First-principles data

Compound & Symmetry & Method & Result \\
\hline
NpPd$_{3}$ & P6$_{3}$/mmc, hexagonal & MACE-MPA-0 (machine-learned potential) & cell volume V 285.8 Å³; number of formula units Z 4 \\
HoCrO3 & Pnma & PBE+U & cell volume V (Z = 4) 225.4 Å³; volume per atom 11.27 Å³ \\
GePbCSn & P3m1, trigonal & PBEsol & cell volume V 92.98 Å³; number of atoms in the cell 4 \\
Sc2SbS3I3 & P21/m & r2SCAN+D4 & cell volume V 566.3 Å³; number of formula units Z 2 \\
Sr3AlAs3 & Pnma & r2SCAN+rVV10 & cell volume V 782.6 Å³; number of atoms in the cell 28 \\
MnPTe3 & C2/m & LDA & cell volume V (Z = 4) 508.2 Å³; volume per atom 25.41 Å³ \\
ZnSiN$_{2}$ & R3m, rhombohedral & r2SCAN+D3(BJ) & cell volume V (hexagonal axes) 124.4 Å³; number of atoms in the cell 12 \\
PbAl$_{2}$ZrO$_{6}$ & Imm2, orthorhombic & PBEsol & cell volume V 210.0 Å³; number of atoms in the cell 20; volume per atom 10.50 Å³ \\
AlIn$_{2}$B$_{2}$As$_{5}$ & Cm, monoclinic & PET-MAD-S 1.6 (machine-learned potential) & cell volume V 411.3 Å³; number of formula units Z 2 \\
Mg$_{2}$SnSiAs$_{4}$ & I$\bar{4}$, tetragonal & PET-OMAD-S (machine-learned potential) & cell volume V 406.8 Å³; number of atoms in the cell 16; volume per atom 25.42 Å³ \\
HfTa$_{2}$C$_{2}$ & Immm, orthorhombic & MS-B86bl & cell volume V (10 atoms) 136.2 Å³; volume per atom 13.62 Å³ \\
YScIn$_{2}$N$_{4}$ & I$\bar{4}$m2, tetragonal & PBEsol & cell volume V (Z = 2) 203.7 Å³ \\
Cu10InSn & C2/m & PET-MAD-S 1.6 (machine-learned potential) & cell volume V 315.3 Å³; number of atoms in the cell 24; volume per atom 13.14 Å³ \\
W2GeSi3 & P4mm & PBEsol & cell volume V 82.45 Å³; number of formula units Z 1; volume per atom 13.74 Å³ \\
Sc$_{4}$Ga$_{7}$Si & Cm, monoclinic & r2SCAN+D3(BJ) & cell volume V (24 atoms) 424.9 Å³ \\
Ge$_{4}$S$_{2}$Se$_{5}$Te & P3m1, trigonal & r2SCAN+rVV10 & cell volume V (12 atoms) 272.3 Å³ \\
Li$_{7}$Zn & P$\bar{6}$m2, hexagonal & PBEsol & cell volume V 140.6 Å³; number of atoms in the cell 8 \\
LiBe2GaTe4 & I-42m & r2SCAN & cell volume V (Z = 2) 412.8 Å³ \\
BP & Fmm2 & GFN1-xTB (tight binding) & cell volume V (Z = 4) 128.4 Å³; volume per atom 16.05 Å³ \\
Ca3Ag2Sn & P-3m1 & r2SCAN & cell volume V (Z = 2) 311.8 Å³ \\
BaSrMg$_{4}$Ti$_{4}$O$_{14}$ & Cm, monoclinic & rigid-ion Morse (force field) & cell volume V 567.7 Å³; number of atoms in the cell 48; volume per atom 11.83 Å³ \\
Mg$_{4}$ZnO$_{5}$ & I4/mmm, tetragonal & rigid-ion Morse (force field) & cell volume V 188.7 Å³; number of formula units Z 2; volume per atom 9.434 Å³ \\
InAl3N3As & R3m & PBEsol & cell volume V (hexagonal axes) 339.9 Å³; number of atoms in the cell 24 \\
Ag$_{2}$HgSiSTe$_{3}$ & Cm, monoclinic & MACE-MPA-0+D3(BJ) (machine-learned potential) & cell volume V 458.5 Å³; number of formula units Z 2 \\